DFT results

Calculations on BiO3Sc [R3m] with MACE-MPA-0 (machine-learned potential) yield a unit cell volume (hexagonal axes, 15 atoms) of 228.9 Å³.
Calculations on OSe2 [C2] with rev-vdW-DF2 yield a unit cell volume of 114.2 Å³ and a number of atoms in the cell of 6.